DFT results

Crystal & Space group & Functional & Result \\
\hline
BaHfPb2O6 (barium hafnium lead oxide) & P4mm & optPBE-vdW & volume of the conventional unit cell 155.9 Å³; number of atoms in the cell 10 \\
Ti4O (titanium oxide) & Pm-3m & PBEsol & volume of the conventional unit cell (Z = 1) 69.33 Å³ \\
intermetallic SrMg3Cu2 & P6/mmm & PBEsol & volume of the conventional unit cell (Z = 1) 129.7 Å³; volume per atom 21.62 Å³ \\
intermetallic Sc2Pd5Bi3 & R-3m & r2SCAN+rVV10 & volume of the conventional unit cell (hexagonal axes) 581.7 Å³; number of formula units Z 3 \\
Pb3CdSnS5 & I4mm & PET-OMAD-S (machine-learned potential) & volume of the conventional unit cell (20 atoms) 485.7 Å³; volume per atom 24.29 Å³ \\
K3Sr2SbO6 & C2/m & r2SCAN & volume of the conventional unit cell 398.6 Å³; number of formula units Z 2 \\
Sc4TeS2 & Cmcm & PBEsol & volume of the conventional unit cell (28 atoms) 550.5 Å³ \\
Pb2GeTa4O13 & P2_1 & r2SCAN & volume of the conventional unit cell 590.8 Å³; number of formula units Z 2; volume per atom 14.77 Å³ \\
intermetallic AuCd2Ga & R3m & MS-PBEl & volume of the conventional unit cell (hexagonal axes, 12 atoms) 259.2 Å³ \\
BaCaSi (barium calcium silicide) & P4/nmm & r2SCAN & volume of the conventional unit cell (6 atoms) 202.6 Å³ \\
intermetallic LaYMn4 & F-43m & r2SCAN & volume of the conventional unit cell (24 atoms) 514.3 Å³ \\
MgHg3SeTe3 & Pmm2 & MACE-MPA-0 (machine-learned potential) & volume of the conventional unit cell (8 atoms) 277.7 Å³; volume per atom 34.71 Å³ \\